Computed values

K$_{2}$AcNpS$_{4}$ (P2/m, #10); r2SCAN+rVV10 shifted to the HSE06 gap; refractive index extrapolated to infinite wavelength: 2.17; high-frequency dielectric constant: 4.73; refractive index at 589 nm: 2.37; long-wavelength Δn: 0.199; birefringence at 589 nm: 0.388; energy at which direct absorption first reaches 1 per micrometre: 2.23 eV
Cs$_{2}$CdMnCl$_{6}$ (Fm$\bar{3}$m, #225); r2SCAN+U+rVV10 shifted to the HSE06 gap; refractive index extrapolated to infinite wavelength: 1.80; high-frequency dielectric constant: 3.25; refractive index at 589 nm: 1.84; V-number: 33; energy at which direct absorption first reaches 1 per micrometre: 4.52 eV; computed excess of the optical onset over the energy gap: 1.19 eV
Li2YBiS4 (P2/m); r2SCAN shifted to the HSE06 gap with spin–orbit coupling; refractive index extrapolated to infinite wavelength: 2.74; high-frequency dielectric constant: 7.52; refractive index at 589 nm: 3.09; long-wavelength Δn: 0.148; birefringence at 589 nm: 0.235; energy at which direct absorption first reaches 1 per micrometre: 2.46 eV
AgSbS2 (Pnma); r2SCAN shifted to the HSE06 gap; refractive index extrapolated to infinite wavelength: 3.02; high-frequency dielectric constant: 9.11; refractive index at 589 nm: 3.63; long-wavelength Δn: 0.326; birefringence at 589 nm: 0.638; energy at which direct absorption first reaches 1 per micrometre: 2.12 eV [measured: AgSbS2 (miargyrite, C2/c): size of the birefringence 0.45 (at 589 nm)]
BaSr$_{2}$S$_{3}$ (Immm, #71); r2SCAN+rVV10 shifted to the HSE06 gap; refractive index extrapolated to infinite wavelength: 2.08; high-frequency dielectric constant: 4.34; refractive index at 589 nm: 2.17; long-wavelength Δn: 0.003; birefringence at 589 nm: 0.003; V-number: 17
ZnP$_{2}$S$_{6}$ (C2/c, #15); r2SCAN shifted to the HSE06 gap; refractive index extrapolated to infinite wavelength: 2.41; high-frequency dielectric constant: 5.81; refractive index at 589 nm: 2.55; long-wavelength Δn: 0.127; birefringence at 589 nm: 0.139; V-number: 14
CrNbI$_{6}$ (Cm, #8); r2SCAN+U+rVV10 shifted to the HSE06 gap; refractive index extrapolated to infinite wavelength: 2.83; high-frequency dielectric constant: 8.01; refractive index at 589 nm: 2.86; long-wavelength Δn: 0.844; birefringence at 589 nm: 0.664; energy at which direct absorption first reaches 1 per micrometre: 0.84 eV
nickel(II) hexacyanoplatinate(IV) (NiPt(CN)$_{6}$) (Fm$\bar{3}$m, #225); r2SCAN shifted to the HSE06 gap; refractive index extrapolated to infinite wavelength: 1.58; high-frequency dielectric constant: 2.48; refractive index at 589 nm: 1.59; V-number: 49; energy at which direct absorption first reaches 1 per micrometre: 6.13 eV; computed excess of the optical onset over the energy gap: 0.02 eV